DFT-PBEsol run on monoclinic AgIn2Ga (Cm) finished: min. optical phonon freq. at Γ (imag. as negative) = 42.95 cm^-1
hybrid DFT (HSE06) run on hexagonal NbRuCu (P63/mmc) finished: min. optical phonon freq. at Γ (imag. as negative) = 40.64 cm^-1